DFT results

Ta3Rh (No. 223) by PET-OMAD-S (machine-learned potential) → lowest optical phonon at the zone centre (negative if imaginary) 94.89 cm⁻¹, mean linear thermal expansion coefficient at 300 K 6.069 10⁻⁶/K, mean Grüneisen parameter at 300 K 1.597, heat capacity at constant pressure at 300 K 97.16 J/(mol K), entropy at 298.15 K 152.56 J/(mol K)